Calculated properties

CuNa3Se4Sn [#14]
functional: r2SCAN+rVV10
bulk modulus: 29 GPa

CuMg5O6 [#12]
functional: r2SCAN+U
energy of formation: -2.6 eV/atom

Pt3Sc7 [#186]
functional: r2SCAN meta-GGA
net spin moment (with spin-orbit coupling): 2.50 μB per formula unit

HNdO [#129]
functional: r2SCAN meta-GGA
rms displacement along one axis at 298 K (Nd): 0.067 Å
rms displacement along one axis at 298 K (O): 0.078 Å
rms displacement along one axis at 298 K (H): 0.146 Å

AgCr4Se8Zn [#216]
functional: r2SCAN meta-GGA
mean phonon frequency (Ag): 103 cm-1
mean phonon frequency (Zn): 135 cm-1
mean phonon frequency (Cr): 209 cm-1
mean phonon frequency (Se): 155 cm-1

B2LaMgNi8 [#191]
functional: r2SCAN meta-GGA
energy of formation: -0.3 eV/atom

α-GaBr2 [Pnna]
functional: r2SCAN meta-GGA
calculated band gap: 3.4 eV

CrF6In2 [#2]
functional: r2SCAN+U
mean on site force constant (In): 196 N/m
mean on site force constant (Cr): 229 N/m
mean on site force constant (F): 98 N/m

Mg3O6W [#14]
functional: r2SCAN meta-GGA
elastic constant (C11): 259 GPa
elastic constant (C12): 99.5 GPa
elastic constant (C13): 87.8 GPa
elastic constant (C22): 348 GPa
elastic constant (C23): 103 GPa
elastic constant (C33): 233 GPa

BiNaRb2 [#194]
functional: r2SCAN+rVV10 shifted to the HSE06 gap
refractive index at 589 nm (across c): 3.06
refractive index at 589 nm (along c): 3.20

AgCd2AlTe4 [I-42m], Cd on Ag's site, in the growth that favours it most
functional: r2SCAN+rVV10 with HSE06 band edges
formation energy with Fermi level in mid gap: 0.32 eV

Ge7Si3 [#44]
functional: DFT-LDA
mean electron mass: 0.26 m_e

FHfSe2Tl [#11]
functional: HSE06 hybrid DFT
calculated band gap: 1.8 eV

ClInS4Sb2 [#12]
functional: r2SCAN+rVV10
shear modulus: 21 GPa
Young's modulus: 52 GPa

P-3m1 MgCl2(0001) on P42/mnm TiO2(100)
functional: r2SCAN+rVV10 with HSE06 band edges
valence offset (film less substrate): -0.666 eV
conduction offset (film less substrate): 2.96 eV

BiF6LiMg [#163]
functional: r2SCAN meta-GGA
electron mass (in the ab plane): 1.3 m_e
electron mass (along c): 1.2 m_e

tetragonal Pb2ZrTiO6(110) [perovskite (100)] with a monoclinic Al2O3(100) overlayer
functional: r2SCAN+rVV10
work of separation: 1.94 J/m²
shortest distance across: 1.94 Å
interface dipole: 1.35 eV

AgBr8Ce2 [#12]
functional: HSE06 hybrid DFT
calculated band gap: 0.6 eV

CaO4W(100) [#141], slab thickness = 11.0 Å
functional: TASK
surface electron affinity: 2.4 eV

In3SnS6 [P21/m]
functional: HSE06 hybrid DFT
calculated band gap: 0.0 eV

IrTa4Zn3 [#47]
functional: GGA-PBEsol
volume: 16 Å³/atom

Ca3F8Tl2 [#12]
functional: r2SCAN + SOC
valence spin splitting: 0.00 meV
valence spin splitting coefficient α: 0.00 eV Å
conduction spin splitting: 0.00 meV
conduction spin splitting coefficient α: 0.00 eV Å

CdSeTe4Zn4 [#44], nitrogen replacing tellurium, Wyckoff position 4d (0, 0.3, 0.28), growth conditions most favorable for the defect
functional: r2SCAN+rVV10 with HSE06 band edges
formation energy with Fermi level in mid gap: 1.82 eV

As2NiV [#62]
functional: r2SCAN meta-GGA
quadrupole coupling size (Ni): 9.92 MHz
highest NQR line (Ni): 5.09 MHz